Simulation summary

Within r2SCAN+rVV10, Y5ZrBi6 (space group C2/m) is found to have an optical absorption per unit volume of a small spherical particle in water between 400 and 700 nm of 12 μm²/μm³ and an optical absorption per unit volume of a small spherical particle in water between 700 and 1350 nm of 4.6 μm²/μm³.
Within DFT-r2SCAN, SrCu2GaAl (space group Imm2) is found to have a worst-axis ρ0λ of 16.5 ×10⁻¹⁶ Ω m².
RhSi2 (space group Fm-3m) was studied in DFT-r2SCAN, where its theoretical VBM–CBM gap equals 0.00 eV.
Within DFT-r2SCAN, KCeVO5 (space group C2/c) is found to have an electric field gradient Vzz at V of 1.04 ×10²¹ V/m², an asymmetry parameter of the electric field gradient at V of 0.91, an absolute value of eQV_zz/h at the vanadium nucleus of 1.31 MHz and a highest nuclear quadrupole resonance frequency of vanadium of 0.255 MHz.
The (0001) surface of Ti2AuB3 (space group P-3m1) was studied in the study of adsorption in HSE06+D4 (starting from r2SCAN's structures), where its adsorption energy of hydrogen from HSE06 with the D4 dispersion correction equals 0.19 eV, its E_ads of CO (HSE06+D4) equals -0.58 eV and its difference in adsorption energies (H minus CO) at the HSE06-D4 level equals 0.77 eV.
Within r2SCAN+rVV10, In2Sn3Bi2 (space group Pnnm) is found to have an optical absorption per unit volume of a small spherical particle in water between 400 and 700 nm of 6.2 μm²/μm³ and an optical absorption per unit volume of a small spherical particle in water between 700 and 1350 nm of 1.4 μm²/μm³.
Within vdW-DF3-opt2, C6H10N4O (space group P-1) (at 1 GPa) (remark: doubtful) is found to have a directional harmonic mean hole mass ⟨1/mh*⟩⁻¹ of 4.308 m0.
Dy4NiAl (space group F-43m) was studied in PBEsol+DMFT at 600 K with a fixed double counting, paramagnetic (remark: 4f levels left out; 4f moments left out), where its DMFT gap in the paramagnetic phase equals 0.0 eV, its DFT+DMFT mass enhancement factor equals 1.02, its DMFT Sommerfeld coefficient per mole of formula units equals 13.3 mJ/(mol K²), its largest unscreened (instantaneous) local moment along one axis within DMFT equals 1.02 μ_B and its largest PM-state long-lived site magnetic moment along one axis calculated with DMFT equals 0.04 μ_B.
Ho2Fe17C3 (space group R-3m) was studied in DFT-r2SCAN, where its intraband plasma frequency equals 2.16 eV, its root mean square (RMS) electron velocity on the Fermi surface equals 2.02 ×10⁵ m/s, its ρλ equals 24.3 ×10⁻¹⁶ Ω m², its ωp,min equals 2.06 eV, its largest intraband plasma frequency equals 2.34 eV and its ρλ product along the best axis equals 22.2 ×10⁻¹⁶ Ω m².
Sr2ZnN2 (space group I4/mmm) was studied in HSE06 + spin-orbit coupling, where its intrinsic Seebeck coefficient at 900 K equals -347 μV/K.
ThCu2 (space group P6/mmm) was studied in DFT-r2SCAN, where its Fermi-level DOS including spin-orbit effects equals 0.67 per eV per atom.
NaErGeO4 (space group Pnma) was studied in DFT-r2SCAN, where its density equals 5.74 g/cm3 and its ΔE vs. competing phases equals -35 meV per atom.